Calculations on trigonal InAgS₂ (P3m1) with r²SCAN yield a magnetization M of 0.00 μB per atom. With r²SCAN, we obtain for cubic ZnPdSc₂ (Fm3̄m) an ε_2 at 0.5 eV excluding the intraband (Drude) term of 88, an ε_2 at 0.75 eV excluding the intraband (Drude) term of 19, an ε_2 at 1 eV excluding the intraband (Drude) term of 8.0, an ε_2 at 1.25 eV excluding the intraband (Drude) term of 5.5, an ε_2 at 1.5 eV excluding the intraband (Drude) term of 6.8 and an ε_2 at 2 eV excluding the intraband (Drude) term of 5.8. Calculations on orthorhombic InIr₂B (Imm2) with r²SCAN yield a calculated energy gap including spin-orbit interaction of 0.00 eV. Calculations on a CdAs₂ (110)/SrAl₄O₇ (100) heterostructure with r²SCAN+rVV10 with HSE06 band edges yield a valence band discontinuity ΔE_v (positive if higher in CdAs₂) of 3.66 eV and a conduction band discontinuity ΔE_c (positive if higher in CdAs₂) of -1.02 eV.